1. Ga2InP3 in I-4m2, #119, (001)-plane biaxial strain: -2.4%: DFT-PBEsol strain energy 10.08 meV/atom, mean in-plane stress (negative in compression) -3.111 GPa